Computed values

cubic MnGa<sub>4</sub> [Im-3m]
functional: DFT (PBE)
unit cell volume: 177.1 Å³
number of atoms in the cell: 10

MgPd3HgIn [P4mm]
functional: DFT (r2SCAN)
unit-cell volume (Z = 1): 101.6 Å³
volume per atom: 16.93 Å³

CoFeO3 [Pna21]
functional: DFT (r2SCAN)
volume of the unit cell: 398.8 Å³
number of formula units Z: 8
volume per atom: 9.970 Å³

orthorhombic Tl<sub>3</sub>FeO<sub>6</sub> [Cmc2<sub>1</sub>]
functional: DFT (r2SCAN)
volume of the conventional unit cell (Z = 4): 546.0 Å³